Calculated properties

With r²SCAN, we obtain for Sr$_{2}$Rh$_{2}$Ge [C2/c] an average imaginary part of the interband relative permittivity (800–2500 nm) of 24. With r²SCAN, we obtain for Cr$_{4}$AlSi [P4/mmm] an average imaginary part of the interband relative permittivity (800–2500 nm) of 23. With r²SCAN, we obtain for Pa2MgIr2 [P4/mbm] an average imaginary part of the interband relative permittivity (800–2500 nm) of 48. Calculations on Mg$_{2}$Ir$_{3}$Al$_{9}$ [Cmcm] with r²SCAN yield an average imaginary part of the interband relative permittivity (800–2500 nm) of 36. Calculations on MgAlB4 [Immm] with r²SCAN yield an average imaginary part of the interband relative permittivity (800–2500 nm) of 11. With r²SCAN, we obtain for Ba$_{3}$Zn$_{2}$Si$_{4}$ [C2/m] an average imaginary part of the interband relative permittivity (800–2500 nm) of 13. With r²SCAN, we obtain for Mg$_{3}$Rh$_{4}$Ga [P4/mmm] an average imaginary part of the interband relative permittivity (800–2500 nm) of 18. With r²SCAN, we obtain for CaScIn$_{2}$ [P4/mmm] an average imaginary part of the interband relative permittivity (800–2500 nm) of 25. Calculations on W2Mo [Fmmm] with r²SCAN yield an average imaginary part of the interband relative permittivity (800–2500 nm) of 22. With r2SCAN+rVV10, we obtain for SrPtSb2 [P21/m] an average imaginary part of the interband relative permittivity (800–2500 nm) of 27. Calculations on Ni$_{5}$Pd [Cmmm] with r²SCAN yield an average imaginary part of the interband relative permittivity (800–2500 nm) of 36. With r²SCAN, we obtain for Nb$_{3}$RuIr$_{2}$ [Cmmm] an average imaginary part of the interband relative permittivity (800–2500 nm) of 20. Calculations on La$_{2}$RhPtIn$_{4}$ [Amm2] with r²SCAN yield an average imaginary part of the interband relative permittivity (800–2500 nm) of 29. With r²SCAN, we obtain for Ca$_{2}$PdAuN [P4/mmm] an average imaginary part of the interband relative permittivity (800–2500 nm) of 13. With r²SCAN, we obtain for Pr$_{3}$Os [Pnma] an average imaginary part of the interband relative permittivity (800–2500 nm) of 46. With r2SCAN+rVV10, we obtain for Sc$_{3}$SbTe$_{2}$ [C2/c] an average imaginary part of the interband relative permittivity (800–2500 nm) of 5.3. Calculations on Mg$_{2}$Pd$_{3}$Pt$_{4}$ [C2/m] with r²SCAN yield an average imaginary part of the interband relative permittivity (800–2500 nm) of 54. With r²SCAN, we obtain for Zr$_{2}$CuSb [P2$_{1}$/m] an average imaginary part of the interband relative permittivity (800–2500 nm) of 22. Calculations on Sc$_{4}$Pt$_{2}$Sn [P6$_{3}$/mmc] with r²SCAN yield an average imaginary part of the interband relative permittivity (800–2500 nm) of 44. Calculations on La$_{3}$Pt$_{2}$Zn$_{2}$Ge$_{4}$ [Immm] with r²SCAN yield an average imaginary part of the interband relative permittivity (800–2500 nm) of 25. Calculations on Pt$_{2}$Ga$_{5}$ [C2/c] with r²SCAN yield an average imaginary part of the interband relative permittivity (800–2500 nm) of 38. With r²SCAN, we obtain for Pd3ZnB [Cmmm] an average imaginary part of the interband relative permittivity (800–2500 nm) of 26. Calculations on La$_{2}$Ir$_{4}$Ga$_{3}$Al [P-4m2] with r²SCAN yield an average imaginary part of the interband relative permittivity (800–2500 nm) of 30. With r²SCAN, we obtain for Ca$_{4}$InGeN$_{2}$ [Amm2] an average imaginary part of the interband relative permittivity (800–2500 nm) of 14. With r²SCAN, we obtain for Mo$_{2}$N [P6$_{3}$/mmc] an average imaginary part of the interband relative permittivity (800–2500 nm) of 19. Calculations on BaSrCuTe3 [Cmcm] with r2SCAN+rVV10 yield an average imaginary part of the interband relative permittivity (800–2500 nm) of 9.4. With r²SCAN, we obtain for La$_{2}$CuAu$_{3}$Si$_{4}$ [P-4m2] an average imaginary part of the interband relative permittivity (800–2500 nm) of 27. With r²SCAN, we obtain for ScMg$_{2}$CSb [P4/mmm] an average imaginary part of the interband relative permittivity (800–2500 nm) of 7.7. Calculations on Sr$_{2}$PtGe$_{3}$ [Fmmm] with r²SCAN yield an average imaginary part of the interband relative permittivity (800–2500 nm) of 20. Calculations on Ca$_{3}$Al$_{2}$Sn$_{2}$ [Immm] with r²SCAN yield an average imaginary part of the interband relative permittivity (800–2500 nm) of 8.9. Calculations on Zr$_{4}$GaSnN$_{2}$ [P-6m2] with r²SCAN yield an average imaginary part of the interband relative permittivity (800–2500 nm) of 30. With r²SCAN, we obtain for Pr$_{2}$InGe$_{2}$ [P4/mbm] an average imaginary part of the interband relative permittivity (800–2500 nm) of 25.